{"compound": "I2LuO2Pr", "space_group": "#99", "method": "r²SCAN", "cell volume (6 atoms) [Å³]": 151.9}